First-principles data

Compound	Space group	Method	Result
Mg3Au4Ga	P4/mmm	MACE-MPA-0 (machine-learned potential)	conventional cell volume 143.2 Å³; number of formula units Z 1; volume per atom 17.90 Å³
MnAl<sub>15</sub>W<sub>8</sub>O<sub>48</sub>	C2	hybrid DFT (HSE06)	conventional cell volume 1339 Å³; number of formula units Z 2
Ta<sub>9</sub>Bi<sub>2</sub>N<sub>4</sub>	P-3	DFT (r2SCAN)	conventional cell volume 516.9 Å³; number of atoms in the cell 30
La2MgTiO6	P21/c	DFT (PBEsol)	conventional cell volume 241.0 Å³; number of formula units Z 2; volume per atom 12.05 Å³
Fr<sub>2</sub>Li<sub>2</sub>ZnHgSe<sub>4</sub>	C222	PET-MAD-S 1.6 (machine-learned potential)	conventional cell volume 576.3 Å³; number of formula units Z 2
K<sub>2</sub>AgAuSe<sub>2</sub>	P-6m2	WC	conventional cell volume (Z = 1) 161.1 Å³
ZnNi2GeO5	C2	r²SCAN+U	conventional cell volume (144 atoms) 1452 Å³
barium rhodate	P6<sub>3</sub>/mmc	MACE-MPA-0 (machine-learned potential)	conventional cell volume (Z = 2) 149.8 Å³
Sr<sub>2</sub>P<sub>2</sub>Se<sub>6</sub>	P2<sub>1</sub>/c	DFT (r2SCAN)	conventional cell volume (Z = 2) 548.2 Å³
La<sub>6</sub>GeSb<sub>2</sub>Se<sub>3</sub>	C2/m	r²SCAN+rVV10	conventional cell volume (24 atoms) 741.4 Å³
DyCu2Si2	I4/mmm	DFT (r2SCAN)	conventional cell volume (Z = 2) 154.8 Å³; volume per atom 15.48 Å³
HfIr<sub>2</sub>Zn	Fm-3m	MACE-MPA-0 (machine-learned potential)	conventional cell volume (Z = 4) 249.3 Å³
Nb5Sn	Cmmm	DFT (r2SCAN)	conventional cell volume (12 atoms) 222.3 Å³
HgCdO2	R-3m	r²SCAN+rVV10	conventional cell volume (hexagonal axes) 193.4 Å³; number of formula units Z 3
Ta<sub>5</sub>Si<sub>3</sub>N	P6<sub>3</sub>/mcm	DFT (PBEsol)	conventional cell volume (18 atoms) 254.7 Å³
NbCu	R-3m	PET-OMat-S (machine-learned potential)	conventional cell volume (hexagonal axes, Z = 3) 93.84 Å³